DFT results

Calculations on the vanadium oxide VO (Pmmn, no. 59) (temperature: 300, mass of: V, mass: 24.3) with Boltzmann equation in the hybrid HSE06, with V's mass set to 24.3 yield an average fractional linewidth Γ/ω at T = 300 K from the HSE06 phonon BTE with a fictitious mass for one atomic species of 0.40 %, a relative coherence contribution to the lattice thermal conductivity at 300 K (BTE, HSE06, mass of one element modified) of 0.00 %, a four-phonon scattering fraction for heat-carrying phonons at 300 K (BTE, HSE06, one element's mass changed) of 10.0 % and a 50% heat accumulation mean free path Λ$_{50}$ at 300 K from the Boltzmann transport equation (HSE06, mass substitution on one element) of 44.9 nm.